DFT results

linear response in PBEsol gives tetragonal TiLiSiAs [P4/nmm] an electron-phonon coupling constant λ of 0.23.
linear response in PBEsol gives tetragonal CdCu2La2 [P4/mbm] an electron-phonon coupling constant λ of 0.68.
linear response in PBEsol predicts that hexagonal Ti3PtN2 [P63/mmc] has an electron-phonon coupling constant λ of 0.43.
linear response in PBEsol predicts that CsIrPtAs2 [I-4m2] has an electron-phonon coupling constant λ of 0.82.
linear response in r2SCAN gives tetragonal Au2SrSi2 [I4/mmm] an electron-phonon coupling constant λ of 0.48.
linear response in PBEsol predicts that orthorhombic NbTa2 [Fmmm] has an electron-phonon coupling constant λ of 1.04.
linear response in r2SCAN predicts that MoSi2-type Zr2Pd [I4/mmm] has an electron-phonon coupling constant λ of 0.42.
linear response in PBEsol gives cubic Be2CuRh [Fm-3m] an electron-phonon coupling constant λ of 0.31.